{"formula": "MnAl2Te4", "sg": "I-42m", "case": "at 300 K", "xc": "r²SCAN+rVV10", "κL ∥ a (within one 100 nm grain) [W/m-K]": 4.7, "single-grain lattice thermal conductivity κl (b axis, 100 nm grain) [W/m-K]": 4.7, "lattice thermal conductivity κL of an individual 100 nm crystallite along the c axis [W/m-K]": 2.0}
{"formula": "Nd3MnAlS7", "sg": "P6_3", "case": "at 600 K", "xc": "DFT (r2SCAN)", "κL ∥ a (within one 100 nm grain) [W/m-K]": 0.78, "single-grain lattice thermal conductivity κl (b axis, 100 nm grain) [W/m-K]": 0.78, "lattice thermal conductivity κL of an individual 100 nm crystallite along the c axis [W/m-K]": 1.1}
{"formula": "ThPo2Br2", "sg": "C2/m", "case": "at 300 K", "xc": "r²SCAN+rVV10", "κL ∥ a (within one 100 nm grain) [W/m-K]": 0.97, "single-grain lattice thermal conductivity κl (b axis, 100 nm grain) [W/m-K]": 0.69, "lattice thermal conductivity κL of an individual 100 nm crystallite along the c axis [W/m-K]": 0.75}
{"formula": "YBiFe2O6", "sg": "R3", "case": "at 300 K", "xc": "r²SCAN+U", "κL ∥ a (within one 100 nm grain) [W/m-K]": 2.6, "single-grain lattice thermal conductivity κl (b axis, 100 nm grain) [W/m-K]": 2.6, "lattice thermal conductivity κL of an individual 100 nm crystallite along the c axis [W/m-K]": 2.2}
{"formula": "AgNiF3", "sg": "Cmcm", "case": "at 300 K", "xc": "r²SCAN+U", "κL ∥ a (within one 100 nm grain) [W/m-K]": 3.6, "single-grain lattice thermal conductivity κl (b axis, 100 nm grain) [W/m-K]": 1.2, "lattice thermal conductivity κL of an individual 100 nm crystallite along the c axis [W/m-K]": 3.0}
{"formula": "BiAlTeO6", "sg": "P312", "case": "at 600 K", "xc": "DFT (r2SCAN)", "κL ∥ a (within one 100 nm grain) [W/m-K]": 3.1, "single-grain lattice thermal conductivity κl (b axis, 100 nm grain) [W/m-K]": 3.1, "lattice thermal conductivity κL of an individual 100 nm crystallite along the c axis [W/m-K]": 2.3}
{"formula": "Ca3Ga2P4", "sg": "C2/c", "case": "at 300 K", "xc": "DFT (r2SCAN)", "κL ∥ a (within one 100 nm grain) [W/m-K]": 1.4, "single-grain lattice thermal conductivity κl (b axis, 100 nm grain) [W/m-K]": 1.6, "lattice thermal conductivity κL of an individual 100 nm crystallite along the c axis [W/m-K]": 1.5}
{"formula": "AgCu2VSe4", "sg": "P-42m", "case": "at 300 K", "xc": "DFT (r2SCAN)", "κL ∥ a (within one 100 nm grain) [W/m-K]": 2.0, "single-grain lattice thermal conductivity κl (b axis, 100 nm grain) [W/m-K]": 2.0, "lattice thermal conductivity κL of an individual 100 nm crystallite along the c axis [W/m-K]": 1.3}